First-principles data

crystal & symmetry & theory & electron count per formula unit in the interstitial region \\
\hline
Sr5Bi2As & #62 & r2SCAN+rVV10 & 0.30 \\